## Ba3SrSn4O12 (#25)
MACE-MPA-0 (machine-learned potential) results
conventional cell volume: 288.8 Å³
number of atoms in the cell: 20

## InAlAsSb (#160)
PBEsol results
conventional cell volume (hexagonal axes): 341.9 Å³
number of atoms in the cell: 12

## Ni5GaS (#123)
r²SCAN results
conventional cell volume: 79.24 Å³
number of formula units Z: 1

## ZnGaAlTe4 (I-4)
r2SCAN+rVV10 results
conventional cell volume (14 atoms): 421.5 Å³
volume per atom: 30.11 Å³

## Zn2Al5 (#12)
PBE results
conventional cell volume (Z = 2): 226.9 Å³

## MgCd3O4 (#65)
PBEsol results
conventional cell volume: 193.8 Å³
number of formula units Z: 2

## TiAsSe (#12)
PBEsol results
remark: doubtful: it relaxed to a cell whose proportions differ from the given one's by over 8%
conventional cell volume (Z = 4): 208.6 Å³

## PbBi2V2MoO12 (P-4)
r²SCAN results
conventional cell volume (18 atoms): 245.9 Å³

## fcc copper
LDA results
conventional cell volume: 43.45 Å³
number of atoms in the cell: 4

## MgPtGe (#216)
r²SCAN results
conventional cell volume (12 atoms): 220.3 Å³
volume per atom: 18.36 Å³

## Cd5S2SeTe2 (#8)
r²SCAN results
conventional cell volume (20 atoms): 594.0 Å³

## K7SmIrTa7O24 (#1)
r2SCANh results
conventional cell volume: 503.2 Å³
number of formula units Z: 1
volume per atom: 12.58 Å³

## ordered AlP0.5Sb0.5 (#156)
PBE results
conventional cell volume: 100.9 Å³
number of atoms in the cell: 4
volume per atom: 25.24 Å³

## HfWC2 (#194)
r²SCAN results
conventional cell volume: 89.44 Å³
number of atoms in the cell: 8

## Li3CaCu2 (#191)
PBEsol results
conventional cell volume (6 atoms): 104.1 Å³

## Mg3Pt6Co2Ni (#12)
PBEsol results
conventional cell volume (Z = 2): 334.6 Å³